First-principles data

We ran r²SCAN on Hf6NiGe2 in P-62m and found that its cell volume is 170.5 Å³ and its number of atoms in the cell is 9.
We ran GGA-PBEsol on C13Si3 in P3m1, No. 156 and found that its cell volume (16 atoms) is 115.7 Å³.
We ran SevenNet-0 (machine-learned potential) on Ga4PAs3 in Cm, No. 8 and found that its cell volume is 367.1 Å³ and its number of formula units Z is 2.
When Y2SeS2 in C2/c is calculated with LDA, the cell volume is 505.3 Å³ and the number of formula units Z is 4.
When In4S3 in Pnnm is calculated with HSE, the cell volume (28 atoms) is 739.5 Å³.
When orthorhombic KCN in Pmmn, No. 59 is calculated with GGA-PBEsol, the cell volume is 133.2 Å³ and the number of atoms in the cell is 6.
We ran GGA-PBEsol on TiNiGe2Si2 in F222, No. 22 and found that its cell volume (24 atoms) is 336.9 Å³ and its volume per atom is 14.04 Å³.
We ran r2SCAN+rVV10 on RaGa2SiSe6 in P1, No. 1 and found that its cell volume (10 atoms) is 266.5 Å³.